Simulation summary

Calculations on FePdPt<sub>2</sub> (space group P4/mmm, #123) (+1.5% strain applied along the [110] axis) with r2SCAN (remark: doubtful) yield a spin polarization near E<sub>F</sub> of -42.50 %.

With DD-PBE0, we obtain for Be<sub>4</sub>CdTe<sub>5</sub> (space group P3m1, #156) a calculated band gap of 1.69 eV.

Calculations on V<sub>3</sub>W<sub>6</sub>Mo<sub>2</sub> (space group C2/m, #12) with r2SCAN yield a DOS at E<sub>F</sub> with SOC of 0.41 per eV per atom.

Calculations on P-6m2 NbN(10-10) on I4/mmm CaO2(001) with r²SCAN+rVV10 yield a shortest film–substrate distance of 2.66 angstrom and an interface dipole Δ of 0.29 eV.

Calculations on Ag<sub>2</sub>HgGeS<sub>4</sub> (space group Pc, #7) with r2SCAN yield a vibrational Helmholtz free energy at 50 K of 30 meV/atom, a vibrational Helmholtz free energy at 100 K of 23 meV/atom, a vibrational Helmholtz free energy at 200 K of -2 meV/atom, a vibrational Helmholtz free energy at 298 K of -37 meV/atom, a vibrational Helmholtz free energy at 600 K of -189 meV/atom and a vibrational Helmholtz free energy at 1000 K of -448 meV/atom.

With r²SCAN with spin–orbit coupling, we obtain for hole carriers in lüneburgite (Mg<sub>3</sub>[BPO<sub>4</sub>(OH)<sub>3</sub>]<sub>2</sub>·6H<sub>2</sub>O) (remark: The holes are so heavy that they may hop rather than move in bands, which the calculation assumes) a thermoelectric power (TEP) at 900 K with doping of 1e+18 per cubic centimetre of 839 μV/K, a thermoelectric power (TEP) at 900 K with doping of 1e+19 per cubic centimetre of 641 μV/K, a thermoelectric power (TEP) at 900 K with doping of 1e+20 per cubic centimetre of 442 μV/K and a thermoelectric power (TEP) at 900 K with doping of 1e+21 per cubic centimetre of 244 μV/K.

With r2SCAN, we obtain for FeRhIr<sub>2</sub> (space group I-4m2, #119) a modulus of rigidity (G) of 156 GPa, a modulus of elasticity in tension of 396 GPa, a Poisson coefficient of 0.27, a crystal density of 16.5 g cm⁻³, a bulk modulus B of 290 GPa and a universal anisotropy of 0.58.

With optB86b-vdW, we obtain for Nb<sub>2</sub>Se (space group P4/nmm, #129) an exfoliation energy normalised by in-plane area of 34.1 meV/Å².